Simulation summary

AgBC$_{4}$N$_{4}$ [P$\bar{4}$3m], -1% [001] uniaxial strain
functional: PBEsol
remark: without LO-TO splitting
top zone-centre optical mode: 2270 cm^-1

C1b AuMnSn, V$_\text{Au}^{×}$ defect, gold chemical potential at its upper limit
functional: r²SCAN
defect formation energy without geometry optimisation: 2.08 eV
change in total magnetic moment: -0.3 Bohr magnetons

Cl$_{8}$K$_{2}$SrU [P2/m]
functional: r²SCAN+U shifted to the HSE06 gap
refractive index n at 38° from [100] (λ = 589 nm): 1.60
refractive index at 589 nm for light polarized along b: 1.64
principal index of refraction at λ = 589 nm with vibration direction 41° from c: 1.65

Sr7Mn4O15 [P21/c]
functional: r²SCAN+U
rms displacement u$_{rms}$ of Sr along [100] at T = 298 K: 0.073 Å
square root of the b-axis mean-square displacement of Sr at 298 K: 0.082 Å
rms thermal displacement of Sr atoms parallel to c at 298 K: 0.092 Å
rms displacement u$_{rms}$ of Mn along [100] at T = 298 K: 0.059 Å
square root of the b-axis mean-square displacement of Mn at 298 K: 0.060 Å
rms thermal displacement of Mn atoms parallel to c at 298 K: 0.058 Å

Co$_{3}$Ni$_{3}$V$_{2}$ [Pmmm]
functional: r²SCAN
remark: metallic, and in good metals electrons carry most of the heat
bulk-to-shear modulus ratio: 1.66
longitudinal sound velocity: 6.46 km/s
shear-wave speed c$_{s}$: 3.74 km/s
Debye velocity: 4.15 km/s
T$_{D}$: 556 K
minimum phonon thermal conductivity: 1.6 W/m-K

LiTaO3 [P213], holes
functional: HSE06 + SOC
Seebeck coefficient S at T = 600 K and doping concentration 1e+18 cm⁻³: 855 uV/K
Seebeck coefficient S at T = 600 K and doping concentration 1e+19 cm⁻³: 657 uV/K
Seebeck coefficient S at T = 600 K and doping concentration 1e+20 cm⁻³: 459 uV/K
Seebeck coefficient S at T = 600 K and doping concentration 1e+21 cm⁻³: 260 uV/K

PbMoO3(SeO3) [P-1]
functional: r²SCAN
average Pb Bader charge: 1.55 e
average Mo Bader charge: 2.81 e
average Se Bader charge: 2.10 e
average O Bader charge: -1.08 e

BeTe$_{4}$Zn$_{3}$ [I$\bar{4}$2m], Be$_\text{Zn}$ defect, Wyckoff position 4d (0, 0.5, 0.25), growth conditions most favorable for the defect
functional: r²SCAN+rVV10 with HSE06 band edges
formation energy E$_{f}$ of the defect with charge 0 for a Fermi level at the top of the valence band: 0.04 eV

Cu8Ga [I4/mmm]
functional: PET-OMat-S (machine-learned potential)
cell volume per atom: 12.1 Å3/atom

non-crystalline As$_{0.29}$Te$_{0.18}$Se$_{0.53}$
functional: r²SCAN+rVV10
remark: a learned potential made the glass; this method failed its lab check; its conductivities tend to be low
harmonic (Allen-Feldman) thermal conductivity at 600 K: 0.145 W/m-K

Al$_{4}$IrLa$_{2}$Rh [Amm2]
functional: r²SCAN
remark: metallic, and in good metals electrons carry most of the heat
bulk-to-shear modulus ratio: 2.30
longitudinal sound velocity: 4.39 km/s
shear-wave speed c$_{s}$: 2.30 km/s
Debye velocity: 2.58 km/s
T$_{D}$: 279 K
minimum phonon thermal conductivity: 0.66 W/m-K

AlCuGaMg$_{3}$Y$_{3}$ [P$\bar{6}$]
functional: r²SCAN
zz component of the Cu electric-field-gradient tensor in its principal axis system: 0.45 ×10²¹ V/m²
quadrupole asymmetry parameter for copper: 0.00
abs(C$_{Q}$) for Cu: 2.41 MHz
highest NQR transition frequency for Cu: 1.20 MHz
zz component of the Ga electric-field-gradient tensor in its principal axis system: -6.13 ×10²¹ V/m²
quadrupole asymmetry parameter for gallium: 0.00

Nb3VSe6 [P6322]
functional: r²SCAN
Bader volume averaged over Nb sites: 14.5 Å3
Bader volume averaged over V sites: 10.8 Å3
Bader volume averaged over Se sites: 24.8 Å3

C$_{12}$H$_{12}$N$_{2}$O$_{3}$S [P$\bar{1}$]
functional: r²SCAN+rVV10
m$_{e}$* along [110]: 7.7 m₀

ordered Ba$_{2}$SnTe$_{2.8}$S$_{1.2}$ [Pm]
functional: r²SCAN+rVV10
shortest Sn–S distance: 2.42 Å
shortest Sn–Te distance: 2.73 Å
shortest Ba–S distance: 3.05 Å

Nb [Im$\bar{3}$m]
functional: SCAN
c$_{33}$: 248 GPa

ordered Ba$_{0.25}$Sr$_{0.25}$Ca$_{0.5}$Au [R$\bar{3}$m]
functional: r²SCAN
Ba-5d N(E$_{F}$) per eV per Ba atom: 0.92
Sr-4d N(E$_{F}$) per eV per Sr atom: 0.69
Ca-3d N(E$_{F}$) per eV per Ca atom: 0.53
Au-5d N(E$_{F}$) per eV per Au atom: 0.034

NiCoTe2 [Ibam]
functional: r²SCAN+rVV10
g(E$_{F}$): 0.54 per eV per atom

ordered Sn$_{0.5}$Ge$_{0.5}$S$_{0.5}$Se$_{0.5}$ [Pmn2$_{1}$]
functional: HSE06
calculated electronic band gap: 1.42 eV

Bi$_{2}$Cs$_{2}$Gd$_{2}$S [I4/mmm]
functional: HSE06
calculated electronic band gap: 0.00 eV

HfMoN$_{4}$Zr$_{2}$ [P3m1], C$_\text{N}$ defect (next to 3 Hf and 3 Mo), sublattice concentration 1/16
functional: r²SCAN
substitution energy: 0.61 eV

ordered Cd$_{0.5}$Zn$_{0.5}$S [Pmc2$_{1}$], V$_\text{Zn}$ defect
functional: r²SCAN with HSE06 band edges
remark: further charges may be stable
0–0 transition energy for electron capture starting from charge state -1: 1.47 eV
lattice relaxation energy for electron capture by the -1 charge state: 0.38 eV
mean phonon energy E$_{ph}$ for capture of an electron by the -1 charge state: 22 meV
lower bound on the HR factor for electron capture at charge -1: 17.1
classical energy barrier to non-radiative electron capture by the defect in charge state -1: 0.78 eV
luminescence peak if a centre of charge -1 captures an electron radiatively: 1.09 eV

AlAuCuZr [P6$_{3}$mc]
functional: r²SCAN
unscreened Drude plasma energy: 3.40 eV
minimum Drude plasma frequency over polarization directions: 2.89 eV
lowest plasmon excitation energy: 14.04 eV
solar-weighted absorptance of an optically thick sample: 49 %
T$_{vis}$ of a 10 nm film: 20 %
hyperbolic bandwidth: 0.00 eV

Ti2Fe2RhIrAl2 [P-4m2]
functional: r²SCAN
shortest Fe–Al distance: 2.57 Å
shortest Ir–Al distance: 2.57 Å
shortest Ti–Fe distance: 2.57 Å
shortest Ti–Rh distance: 2.57 Å

BrClIY [P$\bar{1}$]
functional: r²SCAN+D3(BJ)
calculated lowest direct band-gap energy E$_{dir}$: 3.005 eV

InSnTi$_{6}$ [P$\bar{6}$m2]
functional: PBEsol+DMFT
calculated electronic band gap: 0.00 eV

CoHf$_{2}$ [I4/mcm], lattice fixed to that of Ta$_{2}$Co
functional: rMS-RPBEl
average DOS within approximately ±0.2 eV of the Fermi level: 1.161 states/eV per atom

AlIn$_{3}$N$_{6}$Sc$_{2}$ [P31m]
functional: LDA
remark: doubtful: it includes the strain energy of another functional's geometry
formation energy: -0.97 eV/atom

BaTaSe3 [P63/mmc]
functional: r²SCAN+rVV10
interband contribution to ε$_{2}$ at 0.5 eV: 13
interband contribution to ε$_{2}$ at 0.75 eV: 7.3
interband contribution to ε$_{2}$ at 1 eV: 4.1
interband contribution to ε$_{2}$ at 1.25 eV: 2.8
interband contribution to ε$_{2}$ at 1.5 eV: 3.3
interband contribution to ε$_{2}$ at 2 eV: 7.8

Ag$_{6}$Al$_{2}$Mg$_{3}$ [P$\bar{1}$]
functional: r²SCAN
zz component of the Al electric-field-gradient tensor in its principal axis system: 1.78 ×10²¹ V/m²
quadrupole asymmetry parameter for aluminum: 0.90
abs(C$_{Q}$) for Al: 6.31 MHz
highest NQR transition frequency for Al: 1.70 MHz

CrK$_{2}$NaO$_{4}$ [I$\bar{4}$]
functional: r²SCAN+U
C16: -0.6 GPa

Na2AgCl3 [Immm], -1% biaxial strain in the (001) plane
functional: PBEsol+D3(BJ)
strain energy: 0.872 meV/atom
direction-averaged in-plane stress σ$_{ip}$ (positive for tension): -0.600 GPa